First-principles data

| Crystal | Symmetry | Method | Mean spins with what they induce (Co) [μB] |
|---|---|---|---|
| cobalt(II) antimonate | P-31m | r2SCAN+U | 3 |